Mg3Te2Se [Cc], Mn on the Mg site (MnMg), crystallographic site 4a located at 0.03, 0.42, 0.02 by r2SCAN+rVV10 with HSE06 band edges (remark: further charges may be stable) -> spectral width of the emission at T = 300 K (e⁻ capture, initial q = +1) 0.27 eV